Simulation summary

| Formula | Space group | System | Theory | Energy of the first peak relative to the first inflection point [eV] |
|---|---|---|---|---|
| Y3AlO | Pm-3m | element: O, hole: whole | r2SCAN | 0.5 |